Computed values

compound	space group	case	theory	calculated electronic band gap [eV]	expt.
AsBiIn₄PSb	Pm, monoclinic	-	HSE06	0.00	-
As₂Ca₄S	I-42d, tetragonal	-	HSE06	2.38	-
lead monosulfide	Cmcm, orthorhombic	-	HSE06	1.62	PbS (phase not stated): band gap = 0.41 eV (direct, bulk)
Cr3As2O8	P-1	on the lattice of Cu3As2O8	HSE06	2.83	-
BiCsSe₂	R3m, rhombohedral	-	PBEsol0	2.13	-
zinc-blende ZnSe	F-43m	+4.5% uniaxial strain along [110]	HSE06	2.23	ZnSe (F-43m): band gap = 2.7 eV (p-type)
As₂Pb₂Sr	R-3m, rhombohedral	-	HSE06	0.07	-
Bi₂O₄Zn	Cc, monoclinic	-	HSE06	2.10	-
aluminium arsenide	-	-	HSE06	2.22	band gap = 2.17 eV (300 K, indirect)
rubidium tetrafluoroaluminate	P4/mbm, tetragonal	-	GW (G0W0 from r2SCAN)	12.42	-
C₁₆H₁₀ClNO₂	P-1, triclinic	-	r2SCAN+rVV10	2.68	-
(10-10)-oriented FeGa₃Ge₂La₃ surface	P-62m, hexagonal	slab thickness = 6.2 Å	HSE06	0.00	-